Calculated properties

r²SCAN0 gives Sc5InN6 in P2/m, #10 a volume of the conventional unit cell of 137.4 Å³ and a number of atoms in the cell of 12.